formula	symmetry	case	method	result
NiIr2Zn4	I4/mmm	-	r2SCAN	bare intraband plasma frequency ħω_p 4.36 eV; lowest bare plasma energy over all polarisations 3.48 eV; lowest plasmon excitation energy 13.51 eV; −ε′/ε″ (633 nm) 0.36; α_s (opaque sample) 39 %; T_vis of a 10 nm film 26 %
monoclinic La₃YNi₂	C2/m	-	r2SCAN	DOS(E_F) 0.89 per eV per atom
tetragonal TmCoGa₅	P4/mmm	(100) surface plane, outermost layer TmCoGa₂, subsurface 3 Ga and, on the other side, outermost layer 3 Ga, subsurface TmCoGa₂	r2SCAN	averaged surface energy E_surf 1.33 J/m^2; azimuthally averaged mean surface stress (tensile > 0) 1.9 N/m
orthorhombic Sr₃Ag₂Sn	Cmmm	-	r2SCAN	perceptual lightness L* 76; CIE 1976 a* coordinate 1; CIELAB yellow-blue coordinate b* 7; C*_ab 7